Computed values

| Compound | Symmetry | System | Theory | Result |
|---|---|---|---|---|
| rhombohedral Ir-Rh-Ni-Al compound IrRh₂NiAl₄ | R-3m | Va_Ir⁰, 32-site supercell | DFT (r2SCAN) | average outward breathing displacement of the defect's nearest neighbours -0.084 Å; largest displacement of a host atom 0.090 Å |
| CrB-type YGe | - | - | isotropic Eliashberg theory in r2SCAN | isotropic Eliashberg Tc (r2SCAN, SOC-corrected where applicable) 0.0 K |
| cubic cesium tellurium iodide | Fm-3m | Va_I⁰, 36-site supercell | vdW-DF | cell spin magnetic moment 1 Bohr magnetons; largest atomic spin magnetic moment 0.452 Bohr magnetons |
| cubic Ti-Mn-Fe compound TiMn₂Fe | F-43m | - | DFT (r2SCAN) | saturation magnetization 0.44 T; spin polarization P at the Fermi energy -69 % |
| orthorhombic Sc₂VO₅ (scandium vanadium oxide) | Pna2₁ | - | r2SCAN+U | saturation magnetization 0.13 T |
| monoclinic Cu₂ZnSiTe₂S₂ | C2 | Mg_Cu, in the growth limit that most favours this defect | r2SCAN with HSE06 band edges | midgap formation energy 1.22 eV |
| Ba12Au5O2 | C2/m | - | DFT (r2SCAN) | formation enthalpy -0.95 eV per atom |
| RbLiMg(BH4)4 | Aea2 | - | r2SCAN shifted to the HSE06 gap | static index of refraction (electronic only) 1.54; high-frequency relative permittivity 2.36; refractive index at 589 nm 1.55; Δn (long-wavelength limit) 0.020; double refraction for 589 nm light 0.022; Abbe number Vd 51 |
| orthorhombic C₇H₈ClNOZn | P2₁2₁2₁ | - | r2SCAN+rVV10 | average electron effective mass 3.90 mₑ |
| tetragonal Sc₂CoAl₄Ge₂ (scandium cobalt aluminum germanide) | I4/mmm | (100) slab, 8.0 Å slab | DFT (LDA) | vacuum work function 4.38 eV |
| triclinic ordered TaTe₁.₅S₀.₅ | P-1 | - | r2SCAN+rVV10 | elastic modulus c24 -0.5 GPa; elastic modulus c25 1.8 GPa; elastic modulus c26 -4.6 GPa; elastic modulus c34 -0.2 GPa; elastic modulus c35 0.1 GPa; elastic modulus c36 0.3 GPa |
| ZnInGaO4 | R3m | N on O's site, site 3a at 0 0 0.1 | r2SCAN with HSE06 band edges | number of singly occupied orbitals in the +1 charge state 0.00; number of singly occupied orbitals in the 0 charge state 1; number of singly occupied orbitals in the -1 charge state 0.00 |
| monoclinic rubidium disilicate | C2/c | conduction electrons | r2SCAN + spin-orbit coupling | largest ratio of power factor to scattering time at 300 K 3.1 ×10¹⁰ W/(m K² s); largest ratio of power factor to scattering time at 900 K 15 ×10¹⁰ W/(m K² s) |
| tetragonal Hf₂GaAs₃ (hafnium gallium arsenide) | P-4m2 | - | hybrid DFT (HSE06) | computed band-gap energy 0.00 eV |
| orthorhombic Cs₃H₂F | Immm | - | evGW0@r2SCAN | computed minimum vertical band gap 5.589 eV; median optical transition energy 14.12 eV |
| monoclinic BaSb₂S₄ | Cc | - | r2SCAN+rVV10 | hull distance 88 meV atom⁻¹; cohesion energy 3.80 eV per atom; ρ 4.38 g/cm3; formation enthalpy with spin-orbit coupling -0.921 eV per atom |